Q: What does r²SCAN give for BaSrZrO4 (Pbcm)?
A: The net moment per formula unit is 0.00 μB.

Q: What does PBE+U give for rhombohedral Al₈Ni₃RbO₁₇ (R3m) (remark: another spin order may be lower)?
A: The net moment per formula unit is 2.99 μB.

Task: estimate the r2SCAN+rVV10 result for monoclinic CrCu₂K₂Te₄ (C2/m).
Answer: net moment per formula unit 0.00 μB

Q: What does r2SCAN+rVV10 give for trigonal Cu₁₀Ag₁₂Li₁₂Se₃I₃₂ (P3) (remark: the magnetic order is undecided)?
A: The net moment per formula unit is 2.01 μB.

Task: estimate the r2SCAN+SOC result for tetragonal PbRuBa₂S₆ (P4/mmm) (remark: another spin order may be lower).
Answer: net moment per formula unit 3.13 μB

Q: What does r2SCAN+rVV10 give for trigonal Pt₂Ba₆Si (P-3m1) (remark: the magnetic order is undecided)?
A: The net moment per formula unit is 0.00 μB.

Q: What does r2SCAN+rVV10 give for orthorhombic RhBaH₂ (Cmcm)?
A: The net moment per formula unit is 0.00 μB.

Q: What does r²SCAN give for orthorhombic Ga₂K₂GeAs₄ (Ibam)?
A: The net moment per formula unit is 0.00 μB.

Task: estimate the r²SCAN result for cubic IrEuP (P2₁3).
Answer: net moment per formula unit 6.85 μB

Task: estimate the PBE+U result for MnZnCo4O8 (F-43m) (remark: another spin order may be lower).
Answer: net moment per formula unit 5.00 μB

Task: estimate the rev-vdW-DF2 result for orthorhombic PdGeS₃ (Pnnm).
Answer: net moment per formula unit 0.00 μB

Task: estimate the GGA-PBEsol result for hexagonal In₅FeY₃ (P-62m) (remark: not the ground state).
Answer: net moment per formula unit 1.46 μB

Q: What does GGA-PBE give for tetragonal silver selenide (I-4m2)?
A: The net moment per formula unit is 0.00 μB.

Task: estimate the r²SCAN result for W15Mo16Rh (F-43m).
Answer: net moment per formula unit 0.00 μB

Task: estimate the r²SCAN result for trigonal Mg₇Sr₂As₆ (P-31m).
Answer: net moment per formula unit 0.00 μB

Task: estimate the r2SCANh result for perovskite barium zirconium sulfide.
Answer: net moment per formula unit 0.00 μB

Task: estimate the r²SCAN result for TlCu7Pd24S14 (Cm).
Answer: net moment per formula unit 0.00 μB

Task: estimate the GGA-PBE result for cubic PtCa (Pm-3m).
Answer: net moment per formula unit 0.00 μB

Task: estimate the r2SCAN+rVV10 result for MnVTe3 (P21/m).
Answer: net moment per formula unit 6.01 μB

Task: estimate the HSE result for tetragonal SnZn₂Se₄ (I-4).
Answer: net moment per formula unit 0.00 μB

Q: What does GGA-PBEsol give for orthorhombic Co₂CaO₃ (Cmmm) (remark: another spin order may be lower)?
A: The net moment per formula unit is 3.26 μB.

Q: What does r²SCAN give for tetragonal Mn₂LaSi₂ (I4/mmm)?
A: The net moment per formula unit is 0.00 μB.

Q: What does r²SCAN give for trigonal Ba₂MgC₃O₉ (P31c)?
A: The net moment per formula unit is 0.00 μB.

Q: What does HSE give for hexagonal In₃Co₂Nb₃ (P-62m) (remark: another spin order may be lower)?
A: The net moment per formula unit is 2.40 μB.